SrCaCuSe3 (space group #63)
functional: r²SCAN+rVV10
unscreened Drude plasma frequency ħω_p: 1.86 eV
smallest principal Drude plasma energy ħω_p: 1.24 eV
lowest bulk plasmon energy: 1.30 eV
width of the transparency window above the plasmon: 0.00 eV
αs (opaque sample): 74 %
luminous transmittance of a 10 nm thick film: 92 %

6H-SiC (space group #186), nitrogen-on-carbon substitution, site 2a at 0 0 0.37, in the growth that favours it most
functional: r²SCAN with HSE06 band edges
remark: further charges may be stable
formation energy for EF in the middle of the band gap: 0.18 eV

Cu2Co2PtNi (space group #123)
functional: DFT (r2SCAN)
net magnetization: 0.7 μB per atom

Zr6PtAl2 (space group #189)
functional: DFT (r2SCAN)
electric field gradient Vzz at Al: 3.30 ×10²¹ V/m²
Al-site field-gradient asymmetry parameter: 0.00
magnitude of e²qQ/h at the Al site: 11.7 MHz
highest zero-field quadrupole resonance frequency of the Al nuclei: 3.51 MHz

Au2AgZn (space group #123), at 3 GPa
functional: hybrid DFT (HSE06)
lowest optical phonon frequency at Γ (imaginary shown as negative): 69.08 cm^-1

RaNp(PO4)2 (space group #15)
functional: r²SCAN shifted to the HSE06 gap
photon energy at which the direct absorption coefficient reaches 1 μm⁻¹: 3.90 eV
calculated absorption onset relative to the band gap: 0.07 eV
photon energy at which the direct absorption coefficient reaches 10 μm⁻¹: 5.51 eV
coefficient of direct absorption for 589 nm light: 0.00 per μm
limiting efficiency of a 0.5-micrometre-thick solar cell based on the direct absorption spectrum: 0.1 %

CaBeAsF (space group P4/nmm)
functional: DFT (r2SCAN)
V/N: 16 Å3/atom

Sr2YPaN4 (space group #10)
functional: hybrid DFT (HSE06)
calculated smallest direct gap: 1.91 eV
calculated electronic band gap Eg with SOC included: 1.63 eV
calculated minimum direct band gap with spin-orbit coupling: 1.74 eV